Compound & Symmetry & Method & Remark & Result \\
\hline
cubic TaPaRb₂O₆ & Fm3̄m & r2SCAN & - & self-trapping energy EST for electrons 0.96 eV; electron polaron level below the CBM 1.81 eV; electron self-trapping energy at a metal or metalloid site 0.96 eV \\
monoclinic ordered Cu₂Cd₀.₅Zn₀.₅GeO₄ & P2/c & r2SCAN & no self-trapped carrier was found & self-trapping energy EST for electrons 0.00 eV \\